Computed values

monoclinic Ba₂InSbP in P2₁/m / GGA-PBEsol / volume: 34.5 Å³/atom
tetragonal thallium plutonium fluoride TlPuF₄ in P4/mmm / r²SCAN / volume: 17.8 Å³/atom
Mo2NiPt in P2/m, 4 + 4 superlattice / SevenNet-0 (machine-learned potential) / formation energy: -0.23 eV/atom
MgCdSe2 in Pmn21 / HSE / lattice constant a: 3.926 Å / lattice constant b: 8.098 Å / lattice constant c: 6.438 Å / density: 4.781 g/cm³ / mean distance to the nearest neighbour: 2.587 Å
hexagonal hafnium platinum aluminum germanide Hf₃PtAl₃Ge₂ in P-62m, (10-10)-oriented surface, 5.9 Å slab / GGA-PBEsol / work function: 3.62 eV
HfZr3N in Pm-3m / PBEsol with spin–orbit coupling / superconducting gap: 0.16 meV / gap spread: 56 % / London penetration depth: 54 nm / coherence length: 350 nm / Sommerfeld coefficient with phonon enhancement: 15 mJ/(K² mol of formula units) / states of both spins at Fermi level: 0.85 per eV per atom
tetragonal BaO2 in I4/mmm / r²SCAN / Frohlich binding (hole): 323 meV / Frohlich binding (electron): 137 meV
monoclinic yttrium indium telluride Y₃InTe in P2₁/m / r2SCAN+rVV10 / volume: 29.4 Å³/atom
monoclinic Hg₂ReO₅(OH) in Cm / r2SCAN+rVV10 / energy above hull: 49 meV/atom / cohesive energy: 3.99 eV/atom / density: 7.39 g/cm³ / formation energy with spin-orbit coupling: -1.088 eV/atom
Fe2Pd in Fd-3m / HSE (remark: doubtful) / volume: 13.4 Å³/atom
Ga7FeN in I4mm / HSE / net magnetic moment: 0.36 μB/atom
monoclinic Eu₂Zn(BO₃)₂ in C2/m / r²SCAN / nearest neighbours (B–O): 1.37 Å / nearest neighbours (Zn–O): 2.06 Å / nearest neighbours (Eu–O): 2.58 Å
triclinic barium tantalum vanadium oxide BaTaV₂O₈ in P1 / r2SCAN+U and HSE06 / strongest infrared line: 665 cm-1 / strongest infrared line's intensity: 4804 km/mol / total infrared intensity: 17130 km/mol / highest polar longitudinal frequency: 984 cm-1
orthorhombic zirconium hafnium oxide Zr₃HfO₈ in Pmm2, neutral interstitial hafnium, simulation box of 24 atoms / PBE0@PBE / theoretical widest gap near the Fermi level: 2.712 eV / theoretical gap between filled and empty levels: 1.482 eV
AlN(0001) contacted by NbB / r2SCAN with HSE06 band edges (remark: this method failed its lab check) / electron barrier: 2.55 eV / hole barrier: 3.06 eV
AgCuFeF6 in C2/c / r2SCAN+U / field gradient Vzz (Fe): 2.18 ×10²¹ V/m² / field gradient's asymmetry (Fe): 0.78